Calculated properties

We ran r²SCAN on Ba₃Rh₆ZnCd₂ (space group C2/m, #12) and found that its formation energy is -0.27 eV per atom.
We ran r2SCAN+rVV10 on P6₃/mmc Hf(10-11) on a Pm-3m BaSnO₃(110) substrate and found that its minimum distance across the interface d_min is 1.97 Å and its interfacial dipole is -0.00110 eV.
When the ZnₓCd₁₋ₓTe (x = 0.1875)/CdₓMg₁₋ₓTe (x = 0.0625) heterojunction, strained to MgTe (001) is calculated with HSE06+SOC, the conduction band step from Zn₀.₁₈₇₅Cd₀.₈₁₂₅Te to Cd₀.₀₆₂₅Mg₀.₉₃₇₅Te is 0.842 eV, the valence band step from Cd₀.₀₆₂₅Mg₀.₉₃₇₅Te to Zn₀.₁₈₇₅Cd₀.₈₁₂₅Te is 0.650 eV, the theoretical band gap of Zn₀.₁₈₇₅Cd₀.₈₁₂₅Te is 1.343 eV and the theoretical band gap of Cd₀.₀₆₂₅Mg₀.₉₃₇₅Te is 2.835 eV.
We ran r²SCAN on Ti4PdN2 (space group Cmcm) and found that its principal EFG component Vzz at the N site is -0.04 ×10²¹ V/m², its quadrupole asymmetry parameter for nitrogen is 0.63, its N NQCC (absolute value) is 0.021 MHz and its highest N NQR frequency is 0.019 MHz.
When Nb12AuAl3 (space group Pmmm) is calculated with r²SCAN, the Nb 4d partial density of states at the Fermi level per eV per Nb atom is 1.53, the Au 5d partial density of states at the Fermi level per eV per Au atom is 0.36 and the Al 3p partial density of states at the Fermi level per eV per Al atom is 0.38.
When a F_O-C_O pair in bixbyite In₂O₃ is calculated with HSE (remark: C_O–F_O(+7) may not be converged; shallow levels aren't counted), the highest stable charge state is 7 e.
When Fm-3m ZrO₂(110) on a P3₂21 SiO₂(10-10) substrate is calculated with r2SCAN+rVV10, the minimum distance across the interface d_min is 1.61 Å.
When Ca₄SnTe₅ (space group I4/mmm, #139) (absolute temperature 300 K) is calculated with r2SCAN+rVV10, the lattice contribution to the thermal conductivity parallel to a is 4.3 W m⁻¹ K⁻¹, the κL,b is 4.3 W m⁻¹ K⁻¹ and the κ_lat (c axis) is 2.4 W m⁻¹ K⁻¹.
When CB electrons in MgMoO₄ (space group C2/c, #15) is calculated with r2SCAN+SOC, the peak thermoelectric power factor per relaxation time at room temperature is 6.7 ×10¹⁰ W/(m K² s), the peak thermoelectric power factor per relaxation time at 600 K is 15 ×10¹⁰ W/(m K² s) and the peak thermoelectric power factor per relaxation time at 900 K is 19 ×10¹⁰ W/(m K² s).
We ran r²SCAN on Ca₇Pt₄Sn₁₃ (space group P4/m, #83) and found that its Fermi-level density of states g(EF) in the presence of SOC is 0.39 per eV per atom.
We ran r²SCAN on the (101) facet of SrCuV₂O₇ (space group Pnma, #62) (2 O termination above Cu (out of CuV), V (out of CuV), 2 O and 2 O) and found that its occupied surface-state energy relative to the VBM is 0.18 eV, its onset of empty surface states below the bulk CB edge is 0.26 eV and its isotropic surface stress f (tensile positive) is -0.1 N/m.
When Zn₃Ga₂Al₂ (space group P-1, #2) is calculated with r²SCAN, the Zn 3d partial density of states at the Fermi level per eV per Zn atom is 0.014, the Ga 4s partial density of states at the Fermi level per eV per Ga atom is 0.074, the Ga 4p partial density of states at the Fermi level per eV per Ga atom is 0.33 and the Al 3p partial density of states at the Fermi level per eV per Al atom is 0.31.
We ran r²SCAN on AgCoO2 (space group P63/mmc) and found that its Co–O nearest-neighbor distance is 1.91 Å and its Ag–O nearest-neighbor distance is 2.12 Å.
We ran r2SCAN+rVV10 with HSE06 band edges on Oᵢ in PrOBr (space group P4/nmm, #129) (remark: further charges may be stable) and found that its ZPL energy for hole capture by the -1 charge state is 2.86 eV, its relaxation energy for hole capture in charge state -1 is 1.80 eV, its average phonon energy for hole capture in charge state -1 is 16 meV, its lower limit on the Huang–Rhys factor for hole capture by a center of charge -1 is 113.9, its classical barrier ΔEb for non-radiative hole capture in the -1 charge state is 0.16 eV and its emission maximum assuming radiative hole capture by a center of charge -1 is 1.06 eV.
We ran r²SCAN on Ag₂AuAl (space group P4/nmm, #129) and found that its ε2^inter(3 eV) is 6.1 and its ε2^inter(5 eV) is 3.4.
We ran r2SCAN with HSE06's shift on amorphous Ta60La24Al16 oxide (remark: a learned potential made the glass) and found that its theoretical optical gap E_opt from Tauc extrapolation is 4.873 eV and its refractive index at 633 nm is 2.055.